Calculated properties

At the r2SCAN level, Co3PTa2 in P6_3/mmc shows an average volume per atom of 12.2 Å3/atom.
According to HSE06 with spin–orbit coupling, SSeSnSr in Pmm2 has a σc/τ (undoped, 300 K) of 0.00013 ×10¹⁸ per Ω m s, a σc/τ (undoped, 600 K) of 0.030 ×10¹⁸ per Ω m s and a σc/τ (undoped, 900 K) of 0.23 ×10¹⁸ per Ω m s.
According to r2SCAN with HSE06 band edges, a N dopant on a S site (NS) in Ho3PrS6 in P2_1/m (site 2e at 0.39 0.25 0.56, in the growth that favours it most) (remark: further charges may be stable) has an energy of defect formation with the Fermi level at the gap centre of 1.48 eV.
According to r2SCAN, O6RhRuSr2 in R-3 has a vibrational Helmholtz free energy at 50 K of 57 meV atom⁻¹, a vibrational Helmholtz free energy at 100 K of 56 meV atom⁻¹, a vibrational Helmholtz free energy at 200 K of 45 meV atom⁻¹, a vibrational Helmholtz free energy at 298 K of 26 meV atom⁻¹, a vibrational Helmholtz free energy at 600 K of -71 meV atom⁻¹ and a vibrational Helmholtz free energy at 1000 K of -255 meV atom⁻¹.
According to r2SCAN, Co on La's site in amorphous La2O3 (mean over sites) (remark: the same calculation in HSE06 failed its lab check; a learned potential made the glass) has a (+1/0) defect level above the top of the valence band of 0.49 eV, a (0/−1) defect level above the top of the valence band of 1.49 eV and a (−1/−2) defect level above the top of the valence band of 2.70 eV.
According to PET-OMAD-S (machine-learned potential), AlC4Hf2Nb in Pmmm has a bulk elastic modulus of 234 GPa.
According to HSE06, a (110)-oriented Cu2O8Sr5 surface in I4/mmm (outermost layer a half layer of Sr, subsurface 4 O, from the bulk band edges) (remark: The ionisation energy lies outside the usual range, so it may be wrong) has a valence band maximum below the vacuum level of 1.54 eV.
According to r2SCAN+rVV10, F2MgO6Se2 in P-3 has an enthalpy of formation of -1.41 eV per atom.